1. La3Pt3Ga8 (C2/m, #12): DFT-r2SCAN perceptual lightness L* 81, redness (a*) 1, CIELAB yellow-blue coordinate b* 2, CIE 1976 a,b chroma 2
2. BiHgN (C2/m, #12): r2SCAN+rVV10 perceptual lightness L* 70, redness (a*) 4, CIELAB yellow-blue coordinate b* -1, CIE 1976 a,b chroma 4
3. LaPtZn2Al (Imm2, #44): DFT-r2SCAN perceptual lightness L* 80, redness (a*) 2, CIELAB yellow-blue coordinate b* 4, CIE 1976 a,b chroma 5
4. La2InBi5 (Cmmm, #65): r2SCAN+rVV10 perceptual lightness L* 84, redness (a*) 0.00, CIELAB yellow-blue coordinate b* 2, CIE 1976 a,b chroma 2
5. fcc Nd (Fm-3m, #225): DFT-r2SCAN perceptual lightness L* 82, redness (a*) 1, CIELAB yellow-blue coordinate b* 2, CIE 1976 a,b chroma 2
6. Ag7Au2In2 (C2/m, #12): DFT-r2SCAN perceptual lightness L* 93, redness (a*) -1, CIELAB yellow-blue coordinate b* 7, CIE 1976 a,b chroma 7
7. Fe5Co3 (Immm): DFT-r2SCAN perceptual lightness L* 77, redness (a*) 2, CIELAB yellow-blue coordinate b* 1, CIE 1976 a,b chroma 2
8. YNb2Ru5B2 (Cmmm, #65): DFT-r2SCAN perceptual lightness L* 80, redness (a*) 0.00, CIELAB yellow-blue coordinate b* -1, CIE 1976 a,b chroma 1
9. Ti2NbRh5 (Pbam, #55): DFT-r2SCAN perceptual lightness L* 80, redness (a*) 1, CIELAB yellow-blue coordinate b* -2, CIE 1976 a,b chroma 2
10. Sn2P (Cmcm, #63): DFT-r2SCAN perceptual lightness L* 89, redness (a*) 0.00, CIELAB yellow-blue coordinate b* -1, CIE 1976 a,b chroma 1
11. LiPd2Pb (Fm-3m, #225): DFT-r2SCAN perceptual lightness L* 74, redness (a*) 11, CIELAB yellow-blue coordinate b* 10, CIE 1976 a,b chroma 15
12. La8CoNiRh2 (Cmmm, #65): DFT-r2SCAN perceptual lightness L* 77, redness (a*) 4, CIELAB yellow-blue coordinate b* 7, CIE 1976 a,b chroma 8